DFT results

HSE06+D3 predicts that a sheet of CdI2-type VBr2 (space group P-3m1) (2 layers) (remark: not the ground state) has a valence band maximum below the vacuum level of 6.35 eV. r2SCAN+U predicts that Ruddlesden-Popper Sr₃Fe₂O₆(103) (O-terminated, with Sr beneath, from the bulk band edges) has a valence band maximum below the vacuum level of 5.18 eV.